Crystal  Space group  Functional  Remark  Result
monoclinic Ag4 Au1 Cu2 In2  Cm  r²SCAN  -  volume of the unit cell (18 atoms) 305.4 Å³
tetragonal Ag1 Au1 In2 S4  I-4  LDA  -  volume of the conventional unit cell (Z = 2) 373.2 Å³
monoclinic Bi1 Ge2 S5 Sb1  Cm  PET-OMat-S (machine-learned potential)  -  volume of the conventional unit cell (Z = 2) 452.8 Å³
orthorhombic N1 V1 Zr3  Cmcm  PBE  -  unit cell volume (20 atoms) 346.3 Å³
trigonal Al2 Ba1 Si1 Sn1  P3m1  PET-OMAD-S (machine-learned potential)  -  cell volume V 131.8 Å³; number of formula units Z 1
trigonal Cd1 Se1 Te1 Zn1  P3m1  PBEsol  -  unit cell volume 112.3 Å³; number of formula units Z 1
trigonal C2 Sc3  P-3m1  PET-MAD-S 1.6 (machine-learned potential)  doubtful: it relaxed to a cell whose proportions differ from the given one's by over 8%  volume of the conventional unit cell 77.35 Å³; number of atoms in the cell 5
Zn2NBr  Ima2  HSE06  -  unit cell volume 295.7 Å³; number of atoms in the cell 16
trigonal Ge1 Si1 Ta1  P3112  r²SCAN  -  volume of the conventional unit cell (Z = 3) 136.8 Å³
tetragonal CmAsO4  I41/a  r²SCAN  -  unit-cell volume (24 atoms) 301.2 Å³
tetragonal Hf1 N2 Zr1  I41/amd  r²SCAN  -  volume of the unit cell 189.3 Å³; number of formula units Z 4
rhombohedral ordered Zr0.2Ti0.8N  R-3m  r²SCAN  -  unit cell volume (hexagonal axes, 30 atoms) 299.7 Å³; volume per atom 9.990 Å³
MoSSe  Cm  HSE06+D3(BJ)  -  unit cell volume (Z = 4) 212.6 Å³; volume per atom 17.71 Å³
cubic Cu1 Mg1 Pd1 Si1  F-43m  LDA  -  unit-cell volume 213.4 Å³; number of formula units Z 4; volume per atom 13.33 Å³
monoclinic B2 O3  C2  r2SCAN+rVV10  -  conventional cell volume 540.5 Å³; number of atoms in the cell 50; volume per atom 10.81 Å³
SrCoNi4  P-6m2  PET-OMat-S (machine-learned potential)  -  cell volume 86.94 Å³; number of atoms in the cell 6; volume per atom 14.49 Å³
cubic Ge3 K4 Si20  Pm-3n  r²SCAN  -  cell volume V (Z = 2) 1111 Å³
monoclinic Li5 O5 Sb1  C2/m  r2SCAN+rVV10  -  unit cell volume (44 atoms) 431.2 Å³
BiGaO3  R3c  PBEsol  -  cell volume (hexagonal axes) 361.4 Å³; number of atoms in the cell 30
monoclinic Ca1 Ce4 N6  C2/m  r²SCAN  -  unit cell volume (22 atoms) 375.5 Å³
MoCoP2  P63/mmc  r²SCAN  -  volume of the conventional unit cell (Z = 2) 104.3 Å³
ZrN  P-62m  r²SCAN  -  unit cell volume 79.13 Å³; number of atoms in the cell 6
tetragonal Cs1 I4 Mg1 Rb1  I4mm  r²SCAN  -  conventional cell volume 635.7 Å³; number of atoms in the cell 14; volume per atom 45.41 Å³
trigonal Al2 C1  P-3m1  r²SCAN  -  unit-cell volume (6 atoms) 88.80 Å³; volume per atom 14.80 Å³